Q: What does HSE give for orthorhombic CaYCuSe$_2$S (Cmcm)?
A: The theoretical min. direct gap is 2.29 eV and the theoretical E$_g$ (with SOC) is 1.83 eV.

Task: estimate the r²SCAN result for trigonal CsOs(PO$_4$)$_2$ (P$\bar{3}$).
Answer: theoretical min. direct gap 1.20 eV and theoretical E$_g$ (with SOC) 0.94 eV

Q: What does HSE give for tetragonal K$_2$HgO$_2$ (I4/mmm)?
A: The theoretical min. direct gap is 3.71 eV, the theoretical E$_g$ (with SOC) is 3.35 eV and the theoretical smallest direct gap including spin–orbit coupling (SOC) is 3.68 eV.

Task: estimate the PBE0 result for Magnéli phase Ti$_4$O$_7$ (r2SCAN+U relaxed structure).
Answer: theoretical min. direct gap 1.99 eV

Q: What does r²SCAN give for SrY2ZnO5 (P4/ncc)?
A: The theoretical min. direct gap is 4.06 eV.

Task: estimate the r²SCAN+rVV10 result for C8H15N3O3S (P-1).
Answer: theoretical min. direct gap 3.26 eV

Task: estimate the r²SCAN result for orthorhombic EuV$_2$O$_6$(IO$_3$) (Pbcm).
Answer: theoretical min. direct gap 0.39 eV and theoretical E$_g$ (with SOC) 0.39 eV

Q: What does HSE give for cubic RhPSe (P2$_1$3)?
A: The theoretical min. direct gap is 2.11 eV and the theoretical E$_g$ (with SOC) is 1.82 eV.